First-principles data

Compound  Symmetry  Method  Result
CsMgScBr6  P312  r²SCAN+rVV10  atomic volume 36.6 Å^3/atom
CsYLuF7  Amm2  r²SCAN+D3(BJ)  calculated lowest direct bandgap 7.026 eV